First-principles data

When monoclinic As$_3$O$_9$Y (Cc) is calculated with r²SCAN, the main Raman peak position is 975 1/cm, the integrated intensity of the strongest Raman line as a percentage of the total is 23, the Raman efficiency (strongest line) is 120 ×10⁻⁹ per cm per sr, the summed Raman efficiency ΣS_i (all peaks) is 540 ×10⁻⁹ per cm per sr and the mean ε$_∞$ is 2.77.
We ran r2SCAN+rVV10 and r2SCAN on Bi3AlS6 (Cmc2_1) and found that its main Raman peak position is 196 1/cm, its integrated intensity of the strongest Raman line as a percentage of the total is 15, its Raman efficiency (strongest line) is 1600 ×10⁻⁹ per cm per sr, its summed Raman efficiency ΣS_i (all peaks) is 11000 ×10⁻⁹ per cm per sr and its mean ε$_∞$ is 10.58.
When orthorhombic N$_8$Si$_5$Sr$_2$ (Pmn2$_1$) is calculated with r²SCAN, the main Raman peak position is 1159 1/cm, the integrated intensity of the strongest Raman line as a percentage of the total is 9, the Raman efficiency (strongest line) is 18 ×10⁻⁹ per cm per sr, the summed Raman efficiency ΣS_i (all peaks) is 200 ×10⁻⁹ per cm per sr and the mean ε$_∞$ is 4.27.
We ran r2SCAN+rVV10 and r2SCAN on tetragonal ordered MgTe$_{0.75}$Se$_{0.25}$ (P$\bar{4}$m2) and found that its main Raman peak position is 287 1/cm, its integrated intensity of the strongest Raman line as a percentage of the total is 59, its Raman efficiency (strongest line) is 78 ×10⁻⁹ per cm per sr, its summed Raman efficiency ΣS_i (all peaks) is 130 ×10⁻⁹ per cm per sr and its mean ε$_∞$ is 4.83.
When cubic GeO$_5$Sr$_3$ (P$\bar{4}$3m) is calculated with r²SCAN, the main Raman peak position is 767 1/cm, the integrated intensity of the strongest Raman line as a percentage of the total is 61, the Raman efficiency (strongest line) is 130 ×10⁻⁹ per cm per sr, the summed Raman efficiency ΣS_i (all peaks) is 210 ×10⁻⁹ per cm per sr and the mean ε$_∞$ is 3.21.
When trigonal P$_2$SrZn$_2$ (P$\bar{3}$m1) is calculated with r²SCAN, the main Raman peak position is 86 1/cm, the integrated intensity of the strongest Raman line as a percentage of the total is 57, the Raman efficiency (strongest line) is 1400 ×10⁻⁹ per cm per sr, the summed Raman efficiency ΣS_i (all peaks) is 2400 ×10⁻⁹ per cm per sr and the mean ε$_∞$ is 9.53.
When SnHPO3 (Cc) is calculated with r2SCAN+rVV10 and r2SCAN, the main Raman peak position is 2451 1/cm, the integrated intensity of the strongest Raman line as a percentage of the total is 21, the Raman efficiency (strongest line) is 190 ×10⁻⁹ per cm per sr, the summed Raman efficiency ΣS_i (all peaks) is 870 ×10⁻⁹ per cm per sr and the mean ε$_∞$ is 3.49.
We ran r²SCAN on orthorhombic AlO$_4$V (C222$_1$) and found that its main Raman peak position is 1052 1/cm, its integrated intensity of the strongest Raman line as a percentage of the total is 49, its Raman efficiency (strongest line) is 130 ×10⁻⁹ per cm per sr, its summed Raman efficiency ΣS_i (all peaks) is 270 ×10⁻⁹ per cm per sr and its mean ε$_∞$ is 2.45.
When MgPdPt2O6 (Cmmm) is calculated with r²SCAN, the main Raman peak position is 724 1/cm, the integrated intensity of the strongest Raman line as a percentage of the total is 25, the Raman efficiency (strongest line) is 1300 ×10⁻⁹ per cm per sr, the summed Raman efficiency ΣS_i (all peaks) is 5200 ×10⁻⁹ per cm per sr and the mean ε$_∞$ is 8.58.
We ran r2SCAN+rVV10 and r2SCAN on tetragonal Ba$_5$FSb$_3$ (I4/mcm) and found that its main Raman peak position is 143 1/cm, its integrated intensity of the strongest Raman line as a percentage of the total is 31, its Raman efficiency (strongest line) is 6300 ×10⁻⁹ per cm per sr, its summed Raman efficiency ΣS_i (all peaks) is 20000 ×10⁻⁹ per cm per sr and its mean ε$_∞$ is 8.88.
We ran r²SCAN on chalcopyrite P$_2$SiZn and found that its main Raman peak position is 188 1/cm, its integrated intensity of the strongest Raman line as a percentage of the total is 38, its Raman efficiency (strongest line) is 530 ×10⁻⁹ per cm per sr, its summed Raman efficiency ΣS_i (all peaks) is 1400 ×10⁻⁹ per cm per sr and its mean ε$_∞$ is 9.49. As measured, it has an electronic permittivity of 9.26 (in the basal plane, 300 K, infrared reflectivity).
When melilite-type Ba$_2$Ge$_2$MgO$_7$ is calculated with r²SCAN, the main Raman peak position is 765 1/cm, the integrated intensity of the strongest Raman line as a percentage of the total is 32, the Raman efficiency (strongest line) is 69 ×10⁻⁹ per cm per sr, the summed Raman efficiency ΣS_i (all peaks) is 220 ×10⁻⁹ per cm per sr and the mean ε$_∞$ is 2.99.